Calculated properties

Y2HfTaZn12 in P-6m2 by DFT (PBEsol) -> unit-cell volume (Z = 1) 257.8 Å³
Ca1 O6 Sr1 Ti2 in I-42m by MACE-MPA-0 (machine-learned potential) -> volume of the unit cell 237.6 Å³, number of formula units Z 2, volume per atom 11.88 Å³
magnetoplumbite (PbFe12O19) by revPBE+D3 (remark: D3 may have made this false) -> conventional cell volume (Z = 2) 689.9 Å³, volume per atom 10.78 Å³
Ag6 Bi1 Sb1 in Pmm2 by r2SCAN+D4 -> volume of the conventional unit cell (Z = 1) 157.5 Å³
MgGe3O7 in C2 by DFT (PBEsol) -> volume of the unit cell 245.7 Å³, number of formula units Z 2
Mg2GeO4 in I-42d by DFT (PBEsol) -> unit cell volume (28 atoms) 338.2 Å³
Pb1 Po1 in F-43m by r2SCANh -> volume of the conventional unit cell 406.5 Å³, number of formula units Z 4
Ni3GeSi2 in Pmm2 by r2SCAN meta-GGA -> unit cell volume (Z = 2) 142.7 Å³, volume per atom 11.89 Å³
Pd1 Sn1 Te2 in R-3m by r2SCAN meta-GGA -> conventional cell volume (hexagonal axes) 306.5 Å³, number of formula units Z 3, volume per atom 25.54 Å³
Ba2 O6 Te1 Zn1 in R-3m by r2SCAN+rVV10 -> unit-cell volume (hexagonal axes) 835.8 Å³, number of formula units Z 6, volume per atom 13.93 Å³
Al3 Os1 Y10 in P63/mmc by r2SCAN meta-GGA -> unit cell volume 771.7 Å³, number of atoms in the cell 28
As2 Ga7 Sb5 in R3m by r2SCAN meta-GGA -> unit-cell volume (hexagonal axes) 1138 Å³, number of formula units Z 3, volume per atom 27.09 Å³
Hg4 S1 Se2 Te1 in R3m by HSE06 hybrid DFT -> volume of the unit cell (hexagonal axes) 719.7 Å³, number of formula units Z 3
kyawthuite (BiSbO4) by LAK -> cell volume V 326.4 Å³, number of atoms in the cell 24, volume per atom 13.60 Å³
Ga2 N1 Ti2 in P-3m1 by r2SCAN meta-GGA -> unit cell volume (5 atoms) 67.90 Å³
Ba1 Cd2 Cs2 O4 in C2/m by DFT (PBEsol) -> cell volume 395.3 Å³, number of formula units Z 2, volume per atom 21.96 Å³
Cu2 O8 Ti3 in C2/m by r2SCAN+U+rVV10 -> cell volume 281.3 Å³, number of atoms in the cell 26
Cd1 Cu2 O4 in Fd-3m by DFT-LDA -> unit cell volume (Z = 8) 611.3 Å³
C12H10Cu3N36O2 in P-1 by r2SCAN+rVV10 -> unit-cell volume (63 atoms) 614.2 Å³
K1 Li3 O12 Ta4 in Im-3 by r2SCAN+rVV10 -> unit cell volume (40 atoms) 436.8 Å³
TbInZrS5 in C2/m by r2SCAN+rVV10 -> unit-cell volume 3480 Å³, number of formula units Z 20
Ta1 W2 in Fd-3m by TPSS -> conventional cell volume (Z = 8) 410.4 Å³, volume per atom 17.10 Å³
Cd4 S2 Se1 Te1 in I-4 by HSE06 hybrid DFT -> cell volume V 456.8 Å³, number of formula units Z 2
B1 Si2 Ti6 in P-62m by r2SCAN meta-GGA -> unit cell volume (9 atoms) 131.2 Å³
fcc In by r2SCAN meta-GGA -> conventional cell volume 105.6 Å³, number of atoms in the cell 4, volume per atom 26.40 Å³
AgCrSnS4 in Imma by r2SCAN meta-GGA -> cell volume (Z = 4) 575.7 Å³, volume per atom 20.56 Å³
Mg3 S8 V2 in R-3m by DFT (PBEsol) -> cell volume (hexagonal axes, Z = 3) 827.1 Å³
Cu2 La1 Si2 in I4/mmm by DFT (PBE) -> conventional cell volume 172.4 Å³, number of atoms in the cell 10
Al1 In1 N1 Sb1 in P3m1 by PET-OMat-S (machine-learned potential) -> volume of the unit cell 88.81 Å³, number of atoms in the cell 4
Au2 Ge3 Mg2 Si1 Sr2 in C2 by HSE12+SOC -> cell volume V (20 atoms) 425.5 Å³
Al3 Co2 Mn1 in P4/mmm by r2SCAN meta-GGA (remark: doubtful) -> unit cell volume (Z = 1) 71.89 Å³
Ge1 S2 in P21/c by r2SCAN+D3(BJ) -> cell volume V (12 atoms) 288.9 Å³